Computed values

At the r²SCANh level, WPb$_2$SrO$_6$ (space group I4/m, no. 87) shows a unit cell volume (Z = 2) of 298.0 Å³.
At the GGA-PBEsol level, Sn3Si (space group R3m) shows a unit cell volume (hexagonal axes) of 371.9 Å³ and a number of formula units Z of 3.
According to r²SCAN, Al$_4$Ni$_{15}$Co$_{25}$SrLiB$_{12}$ (space group R3m, no. 160) has a unit cell volume (hexagonal axes) of 1730 Å³ and a number of formula units Z of 3.
At the r²SCAN+U level, perovskite KNiF3 (space group Pm-3m) shows a unit cell volume of 64.75 Å³, a number of formula units Z of 1 and a volume per atom of 12.95 Å³.